Simulation summary

Calculations on rhombohedral Sr3(BO3)2 (#167) with r²SCAN+rVV10 yield a conventional cell volume (hexagonal axes) of 874.5 Å³ and a number of formula units Z of 6. Calculations on IrNiRuSi6 (Imm2) with DFT (PBEsol) yield a conventional cell volume (18 atoms) of 257.9 Å³. Calculations on orthorhombic Cd4S2SeTe (#47) with DFT (PBE) yield a cell volume V of 188.9 Å³ and a number of formula units Z of 1. Calculations on hexagonal Ru2Ge (ruthenium germanide) (#194) with DFT (PBEsol) yield a volume of the conventional unit cell (Z = 2) of 82.40 Å³ and a volume per atom of 13.73 Å³. With r2SCAN meta-GGA, we obtain for Pd2AlIn3 (Pn-3m) a volume of the unit cell of 249.6 Å³ and a number of atoms in the cell of 12. With SevenNet-l3i5 (machine-learned potential), we obtain for CuAu-ordered AlGaN2 (P-4m2) a unit cell volume (4 atoms) of 44.65 Å³. Calculations on orthorhombic TaVO5 (tantalum vanadium oxide) (#63) with r2SCAN meta-GGA yield a unit cell volume of 466.8 Å³, a number of atoms in the cell of 28 and a volume per atom of 16.67 Å³. Calculations on tetragonal KNa2MnH5 (potassium sodium manganese hydride) (#140) with r2SCAN meta-GGA yield a cell volume of 521.6 Å³ and a number of formula units Z of 4. With r2SCAN meta-GGA, we obtain for triclinic KHgSnF6 (potassium mercury tin fluoride) (#2) a unit-cell volume of 299.7 Å³ and a number of atoms in the cell of 18. Calculations on monoclinic Sc2InGaN4 (scandium indium gallium nitride) (#12) with vdW-DF3-opt2 yield a unit-cell volume of 180.0 Å³ and a number of formula units Z of 2. With r²SCAN+rVV10, we obtain for Na2ZnSiS4 (Pmn21) a volume of the unit cell (16 atoms) of 357.0 Å³. Calculations on tetragonal Hg7In2Se8S2 (#81) with r²SCAN+rVV10 yield a conventional cell volume (Z = 2) of 1045 Å³.